Formula & Space group & Theory & Remark & Energy of mixing from YInSe3 and YInS3 in the P3m1 structure [meV/atom] \\
\hline
Y2In2Se3S3 & Cm & LDA & doubtful: it includes the strain energy of another functional's geometry & 3.988 \\